{"formula": "rhombohedral Na₃LiAg₄Cl₈", "sg": "R3̄m", "xc": "r2SCAN", "effective mass of holes in the a–b plane [m0]": 3.6, "hole effective mass along the c axis [m0]": 2.0}
{"formula": "Na3AsS3", "sg": "P213", "case": "S on As's site, in the growth that favours it most", "xc": "r2SCAN with HSE06 band edges", "defect formation energy at mid-gap [eV]": 0.86}
{"formula": "cubic VMo₃", "sg": "Fm3̄m", "case": "at 7.5 GPa", "xc": "LDA", "calculated band-gap energy [eV]": 0.0}
{"formula": "tetragonal Ca₃In₂O₆", "sg": "I4/mmm", "xc": "HSE06", "atomic volume [Å3/atom]": 14}